First-principles data

Within HSE06, the complex formed by a substitutional hafnium impurity at the silicon site and a substitutional carbon impurity at the silicon site in β-silicon nitride (remark: some electrons of C_Si–Hf_Si(-4) may be the host's own; C_Si–Hf_Si(-4) may not be converged) is found to have a net spin magnetic moment ms at defect charge -4 of 0 μB.
Neutral germanium on the nickel site (next to 2 Ge, 4 Ni and 4 Si) in Ni3GeSi2 (P2_1/m) (24-atom cell) was studied in r2SCAN+rVV10, where its DOS within ~0.4 eV of EF equals 0.344 states/eV per atom.
KNiPtGe2 (F222) was studied in r2SCAN, where its average volume per atom equals 21.6 Å³ per atom.
Within r2SCAN, LiBa2Ge3 (Fddd) is found to have a per-atom electron population of the occupied Ba(5p) states of 6.0, an occupied Ba 5p band center relative to the valence band maximum of -13.83 eV, a per-atom electron population of the occupied Ge(4s) states of 1.5, an occupied Ge 4s band center relative to the valence band maximum of -8.17 eV, a per-atom electron population of the occupied Ge(4p) states of 3.5 and an occupied Ge 4p band center relative to the valence band maximum of -2.14 eV.